Calculated properties

At the r2SCAN+U level, Mn3Ti3Sn2O16 in Cm shows an elastic constant (C44) of 44.2 GPa, an elastic constant (C55) of 51.4 GPa, an elastic constant (C66) of 84.9 GPa, an elastic constant (C15) of -1.5 GPa, an elastic constant (C25) of -4.4 GPa and an elastic constant (C35) of -2.3 GPa. According to r2SCAN, SrZr2F10 in C2/c has an elastic constant (C44) of 12.1 GPa, an elastic constant (C55) of 57.4 GPa, an elastic constant (C66) of 17.0 GPa, an elastic constant (C15) of -5.7 GPa, an elastic constant (C25) of 4.1 GPa and an elastic constant (C35) of -11.8 GPa. At the r2SCAN level, Nb7Au in P4/mmm shows an elastic constant (C11) of 249 GPa, an elastic constant (C12) of 147 GPa, an elastic constant (C13) of 142 GPa, an elastic constant (C33) of 277 GPa, an elastic constant (C44) of 48.0 GPa and an elastic constant (C66) of 32.8 GPa. At the r2SCAN level, Li8SnO6 in R-3 shows an elastic constant (C11) of 192 GPa, an elastic constant (C12) of 60.4 GPa, an elastic constant (C13) of 56.5 GPa, an elastic constant (C33) of 197 GPa, an elastic constant (C44) of 80.0 GPa and an elastic constant (C14) of 2.8 GPa. According to r2SCAN, Zr2CuGa3 in Cm has an elastic constant (C11) of 241 GPa, an elastic constant (C12) of 100 GPa, an elastic constant (C13) of 40.3 GPa, an elastic constant (C22) of 202 GPa, an elastic constant (C23) of 103 GPa and an elastic constant (C33) of 226 GPa. At the r2SCAN+rVV10 level, Zn3BeTe4 in P-43m shows an elastic constant (C11) of 79.3 GPa, an elastic constant (C12) of 41.5 GPa and an elastic constant (C44) of 37.4 GPa. According to r2SCAN+U, YFeO4 in I4_1/amd has an elastic constant (C11) of 217 GPa, an elastic constant (C12) of 30.0 GPa, an elastic constant (C13) of 93.6 GPa, an elastic constant (C33) of 331 GPa, an elastic constant (C44) of 38.2 GPa and an elastic constant (C66) of 13.4 GPa. According to r2SCAN+rVV10, Ba2Ca2BiAsO in I4mm has an elastic constant (C11) of 90.8 GPa, an elastic constant (C12) of 33.9 GPa, an elastic constant (C13) of 22.4 GPa, an elastic constant (C33) of 76.2 GPa, an elastic constant (C44) of 22.2 GPa and an elastic constant (C66) of 54.2 GPa. According to r2SCAN, Pd7SbTe2 in I4/mmm has an elastic constant (C11) of 155 GPa, an elastic constant (C12) of 95.0 GPa, an elastic constant (C13) of 123 GPa, an elastic constant (C33) of 141 GPa, an elastic constant (C44) of 48.4 GPa and an elastic constant (C66) of 10.0 GPa. According to r2SCAN, CaNiAl5 in P4/mmm has an elastic constant (C11) of 185 GPa, an elastic constant (C12) of 33.2 GPa, an elastic constant (C13) of 35.0 GPa, an elastic constant (C33) of 180 GPa, an elastic constant (C44) of 62.6 GPa and an elastic constant (C66) of 61.1 GPa. According to r2SCAN, BaCa2AgF8 in P-1 has an elastic constant (C11) of 93.3 GPa, an elastic constant (C12) of 38.6 GPa, an elastic constant (C13) of 44.3 GPa, an elastic constant (C22) of 111 GPa, an elastic constant (C23) of 40.1 GPa and an elastic constant (C33) of 85.4 GPa. At the r2SCAN level, ScTi2Sn in Cmcm shows an elastic constant (C44) of 55.3 GPa, an elastic constant (C55) of 96.4 GPa and an elastic constant (C66) of 57.9 GPa. According to r2SCAN, Mg3Ag2Au in P4/mmm has an elastic constant (C11) of 99.8 GPa, an elastic constant (C12) of 65.2 GPa, an elastic constant (C13) of 66.6 GPa, an elastic constant (C33) of 95.2 GPa, an elastic constant (C44) of 55.9 GPa and an elastic constant (C66) of 54.9 GPa. At the r2SCAN level, ZrTi4Ru in C2/m shows an elastic constant (C46) of -0.2 GPa. At the r2SCAN level, V in Im-3m shows an elastic constant (C11) of 280 GPa, an elastic constant (C12) of 151 GPa and an elastic constant (C44) of 16.9 GPa. As measured, it has a C11 of 228.7 GPa (bcc, 298 K), a C12 of 119 GPa (bcc) and a C44 of 43.76 GPa (single crystal, 300 K, adiabatic). At the r2SCAN level, Sr3BCNCl2 in Pnma shows an elastic constant (C11) of 70.7 GPa, an elastic constant (C12) of 25.5 GPa, an elastic constant (C13) of 34.4 GPa, an elastic constant (C22) of 95.5 GPa, an elastic constant (C23) of 28.6 GPa and an elastic constant (C33) of 108 GPa. According to r2SCAN+rVV10, Cd3PCl3 in P-3m1 has an elastic constant (C11) of 60.1 GPa, an elastic constant (C12) of 34.4 GPa, an elastic constant (C13) of 32.0 GPa, an elastic constant (C33) of 58.4 GPa, an elastic constant (C44) of 13.5 GPa and an elastic constant (C14) of -1.4 GPa. At the r2SCAN level, Cs3NpO4(OH)2·3H2O in C2/c shows an elastic constant (C46) of 1.8 GPa. At the r2SCAN level, HfNb2P in Cmcm shows an elastic constant (C44) of 110 GPa, an elastic constant (C55) of 117 GPa and an elastic constant (C66) of 86.8 GPa. According to r2SCAN+U, FeW3(PO4)6 in P1 has an elastic constant (C11) of 126 GPa, an elastic constant (C12) of 22.4 GPa, an elastic constant (C13) of 49.0 GPa, an elastic constant (C22) of 120 GPa, an elastic constant (C23) of 47.3 GPa and an elastic constant (C33) of 70.9 GPa. According to r2SCAN+U, FeAl2SnO6 in P1 has an elastic constant (C45) of -7.5 GPa, an elastic constant (C46) of -10.0 GPa and an elastic constant (C56) of 14.9 GPa. According to r2SCAN, Mg3Pd2Ga4 in C2/m has an elastic constant (C46) of -13.9 GPa. According to r2SCAN+rVV10, CrVSe4 in P-6m2 has an elastic constant (C11) of 133 GPa, an elastic constant (C12) of 41.5 GPa, an elastic constant (C13) of 10.8 GPa, an elastic constant (C33) of 41.7 GPa and an elastic constant (C44) of 10.2 GPa. According to r2SCAN, Ca2CuIrO6 in P-1 has an elastic constant (C11) of 234 GPa, an elastic constant (C12) of 108 GPa, an elastic constant (C13) of 101 GPa, an elastic constant (C22) of 216 GPa, an elastic constant (C23) of 105 GPa and an elastic constant (C33) of 119 GPa.